First-principles data

- monoclinic hafnium dioxide (No. 14), Hf-site Al paired with Hf-site Y: HSE binding energy (positive if they attract) (Fermi level at mid-gap) 0.08 eV, binding energy (positive if they attract) (Fermi level at the conduction band's bottom) 0.08 eV
- Na2ScInI6 (R3): AK13 (remark: doubtful) hole mass (harmonic mean over directions) 1.893 m_e
- GaFe5 (No. 12): optB88-vdW magnetic moment 1.86 μB per atom
- YBaLiS3 (No. 63): r²SCAN electron mass (along a) 0.33 m_e, electron mass (along b) 0.60 m_e, electron mass (along c) 0.82 m_e
- film of LaIr5 on SiGe(001): r2SCAN with HSE06 band edges (remark: this method failed its lab check) electron barrier 0.55 eV, hole barrier 0.48 eV
- LiO8 (F222): optPBE-vdW density of states within about 0.2 eV of the Fermi level 0.332 states/eV per atom
- ordered In0.75Al0.25P (No. 121): GGA-PBEsol lowest optical phonon at the zone centre (negative if imaginary) 71.98 cm⁻¹
- silver potassium carbonate (KAgCO3) (No. 73), 300 K: r²SCAN frequency below which heat is carried in 100 nm grains (50%) 49 cm-1
- RhV15B16 (No. 25): r²SCAN shear modulus 232 GPa, Young's modulus 548 GPa
- ThAuSi (P-6m2): r²SCAN unscreened plasma energy of free electrons 3.47 eV, least unscreened plasma energy over polarisations 3.32 eV, lowest plasmon 15.00 eV, interband onset 0.56 eV, sunlight absorbed by an opaque piece 52 %, daylight through a 10 nm film 27 %
- Cu4Sr3Si2 (No. 12): r²SCAN electrons per atom (filled shells, Cu 3d) 9.8, band centre from the Fermi level (filled shells, Cu 3d) -3.46 eV, electrons per atom (filled shells, Si 3p) 3.9, band centre from the Fermi level (filled shells, Si 3p) -2.90 eV
- Bi3PbIn4 (No. 140): r2SCAN+rVV10 states at Fermi level with spin-orbit coupling 0.43 per eV per atom